Computed values

With r²SCAN with HSE06 band edges, we obtain for S_O in BaZnTe₂O₇ [Ama2] (8c site at fractional coordinates (0.01, 0.14, 0.69), growth optimized for forming this defect) (remark: further charges may be stable) a defect formation energy with E$_F$ halfway between the VBM and CBM of 4.86 eV.